Calculated properties

formula  space group  case  theory  result
MgCoO3  P-1  -  r²SCAN+U  magnetic moment per atom 0.00 μ_B/atom
GaNaGe2O6 clinopyroxene  -  -  r²SCAN  Fröhlich α (electrons) 1.65; electron polaron binding energy E_p 114 meV; conduction-band polaron mass 0.46 mₑ; hole Fröhlich parameter α_h 5.46; hole polaron binding energy 399 meV; average LO phonon energy 67 meV
LiCuBe6Al  I41md  spin-orbit: if heavy  r²SCAN  minimum over directions of the phonon-limited resistivity ρ at 300 K (r2SCAN, with SOC correction if any) 13.16 uOhm cm; ratio of worst-direction to best-direction resistivity in r2SCAN, after any SOC correction 1.04; phonon contribution to the resistivity at 77 K from Ziman's formula with the r2SCAN functional and any spin-orbit coupling (SOC) correction 0.60 uOhm cm; relative temperature coefficient of the electron-phonon resistivity, d(ln ρ)/dT, at 300 K 0.526 % per K; Drude momentum relaxation time of electrons at 300 K in r2SCAN, with any spin-orbit coupling correction included 15.6 fs; bare plasma frequency from the r2SCAN functional, after any correction for spin-orbit effects 4.85 eV
Mn-Fe compound MnFe2  C2/m  -  r²SCAN  electric field gradient V_zz at Mn -0.57 ×10²¹ V/m²; quadrupole asymmetry parameter for manganese 0.95; unsigned quadrupole coupling constant (QCC) of Mn 4.54 MHz; highest ν_NQR(Mn) 1.21 MHz
La2NBr2F  Ibam  H in an interstitial position  HSE  (+1/-1) defect level above the top of the valence band 2.86 eV; (+1/-1) defect level below the bottom of the conduction band 0.91 eV
calcium rhodium tin oxide Ca2RhSnO6  P2_1/c  -  r²SCAN  2p orbital population per O atom (occupied states) 5.1; band center ε_2p − E_VBM of occupied O states -3.08 eV
copper zinc vanadium oxide Cu3ZnV4O14  P1  -  r²SCAN  effective density of states in the valence band at 300 K 3.1e+20 per cm³; energy offset ΔE to the next same-spin valence band 0.01 eV; absolute VBM↑–VBM↓ separation 0.04 eV
sodium thallium neptunium chloride NaTlNpCl6  P-31c  -  r²SCAN+U  magnetic moment per atom 0.33 μ_B/atom